## HfZrSeS5 [Pm, No. 6]
r²SCAN+rVV10 results
B_0: 42 GPa

## Zr4Tc7Ge6 [Im-3m, No. 229]
r2SCAN results
B_0: 195 GPa

## TiCo3B2 [P6/mmm]
r2SCAN results
B_0: 261 GPa

## cubic perovskite TlCoF3
r²SCAN+U results
B_0: 85 GPa

## BaSc4Zn5 [P4/mmm, No. 123]
r2SCAN results
B_0: 64 GPa

## La3Co2In4 [P-6, No. 174]
r2SCAN results
B_0: 62 GPa

## Hf3Mo4 [I4/mmm, No. 139]
PET-MAD-S 1.6 (machine-learned potential) results
B_0: 148 GPa

## Ca6Cu2Sn7 [C2/m, No. 12]
r2SCAN results
B_0: 49 GPa

## TiMnIr2 [P4/mmm, No. 123]
r2SCAN results
B_0: 234 GPa

## CdGe2O5 [P-1]
r2SCAN results
B_0: 139 GPa

## KNaPrTaO5 [P4/nmm, No. 129]
r2SCAN results
B_0: 82 GPa

## Sc3RhGa2AlGe2 [Amm2, No. 38]
r2SCAN results
B_0: 112 GPa

## Ca4PbTe5 [I4/m, No. 87]
r²SCAN+rVV10 results
B_0: 42 GPa

## FeInWO6 [P312, No. 149]
r²SCAN+U results
B_0: 178 GPa

## Y2CoOs3Si4 [C222]
r2SCAN results
B_0: 170 GPa

## PbGe2Te3 [P2_1/m, No. 11]
PET-OMat-S (machine-learned potential) results
B_0: 19 GPa

## YPd2Al3 [P6/mmm]
HSE06 results
B_0: 120 GPa

## MgCd2HgS4 [Pm, No. 6]
PET-MAD-S 1.6 (machine-learned potential) results
B_0: 59 GPa

## Cr2Rh3 [I4/mmm, No. 139]
r2SCAN results
B_0: 201 GPa

## YSc2GaN4 [Pm, No. 6]
PBEsol results
B_0: 139 GPa

## La3Rh2B2P3 [I4/mmm, No. 139]
r2SCAN results
B_0: 109 GPa

## SrInGa [C2/m, No. 12]
r2SCAN results
B_0: 43 GPa

## TiCuSi [P6_3/mmc, No. 194]
SevenNet-0 (machine-learned potential) results
B_0: 163 GPa

## Na3VOS3 [Cmc2_1, No. 36]
r2SCAN results
B_0: 30 GPa